Computed values

1. Fe4Co3 (R3): DFT-PBE unit cell volume (hexagonal axes) 240.3 Å³, number of atoms in the cell 21, volume per atom 11.44 Å³
2. Be2Zr (P6/mmm): DFT (r2SCAN) volume of the conventional unit cell (Z = 1) 40.95 Å³, volume per atom 13.65 Å³
3. rock-salt HfN (Fm-3m): DFT-PBE unit cell volume 93.76 Å³, number of atoms in the cell 8, volume per atom 11.72 Å³
4. InZr (I4_1/amd): DFT (r2SCAN) conventional cell volume 179.8 Å³, number of atoms in the cell 8
5. LaNaO4Si (Pnma): DFT (r2SCAN) unit cell volume (Z = 4) 406.6 Å³, volume per atom 14.52 Å³
6. BiCs5Sb2Sr2 (I4mm): PET-OMat-S+D3(BJ) (machine-learned potential) unit-cell volume (Z = 2) 971.4 Å³
7. O8Pb2TeW (I-4): SevenNet-0 (machine-learned potential) unit cell volume (24 atoms) 379.3 Å³
8. LiF·2H2O (P41212): r2SCAN+rVV10 unit cell volume 274.9 Å³, number of formula units Z 4, volume per atom 8.590 Å³
9. Ru3Se4 (R-3m): rev-vdW-DF2 unit cell volume (hexagonal axes, 21 atoms) 396.6 Å³, volume per atom 18.89 Å³
10. AgCuLa2Sb4 (P-4m2): DFT-PBEsol cell volume 200.7 Å³, number of formula units Z 1
11. AuGaS2 (I-42d): DFT (LDA) volume of the conventional unit cell (16 atoms) 328.6 Å³
12. MgNb2O6 (P4_2/mnm): DFT-PBEsol unit cell volume 204.1 Å³, number of formula units Z 2